Ba2CuCr2F14 in C2/c by r2SCAN+U (remark: the magnetic order is undecided) → largest atomic moment 1.69 μB, magnetisation 0.13 T, lead of parallel spins over the best other order -28 meV per magnetic atom
Ag2OF in P21/c by r²SCAN → magnetic moment 0.0 μB/atom
Sr2ErRuO6 double perovskite, at 600 K by r²SCAN → frequency below which heat is carried in 100 nm grains (50%) 68 cm-1, frequency below which heat is carried in 100 nm grains (90%) 211 cm-1
Ba5Sr2Nb3O15 in I4 by r²SCAN → calculated band gap 0.0 eV
Fd-3m Bi2Ru2O7 (111) with a P42/mnm MoO2 (100) overlayer by r2SCAN+rVV10 → work of separation 1.61 J/m², shortest distance across 1.79 Å
TiPt6In in P4/mmm by r²SCAN → unscreened plasma energy of free electrons 3.39 eV, sunlight absorbed by an opaque piece 38 %, daylight through a 10 nm film 9 %, width of hyperbolic range 0.00 eV, mean interband ε2 from 800 to 2500 nm 37
CaCu2SiSe4 in I-42m by r²SCAN → energy above hull 64 meV/atom, cohesive energy 3.88 eV/atom, density 4.60 g/cm³
cubic zinc(II) selenide, Al–Cl defect pair (Al(Zn)–Cl(Se)) by HSE (remark: the host may rearrange around Al_Zn–Cl_Se(0)) → binding energy (positive if they attract) (Al_Zn(+1) + Cl_Se(+1) + 2 e⁻ → Al_Zn–Cl_Se(0)) 0.19 eV